DFT results

Within r²SCAN, Na2LiF3 (Immm) (remark: doubtful: it includes the strain energy of another functional's geometry) is found to have a mixing enthalpy with respect to Fm-3m LiF and Fm-3m NaF of 46.19 meV per atom. F4Li3Na (Pm-3m) was studied in PBE+D4 (remark: doubtful: it includes the strain energy of another functional's geometry), where its mixing enthalpy with respect to Fm-3m LiF and Fm-3m NaF equals 73.50 meV per atom.